Calculated properties

BaNi<sub>2</sub>In (Cmcm, No. 63) by DFT (r2SCAN) => energy above the convex hull 107 meV per atom, cohesive energy E<sub>c</sub> 3.62 eV per atom, density of states at the Fermi energy 0.61 per eV per atom, unrenormalized Sommerfeld coefficient γ<sub>0</sub> 5.72 mJ/(mol K²), mass per unit volume 6.41 g/cm³
Ca<sub>2</sub>FeRhO<sub>6</sub> (P-1, No. 2) by r²SCAN+U => energy above the convex hull 26 meV per atom, density of states at the Fermi energy 0.32 per eV per atom, unrenormalized Sommerfeld coefficient γ<sub>0</sub> 7.4 mJ/(mol K²), mass per unit volume 4.92 g/cm³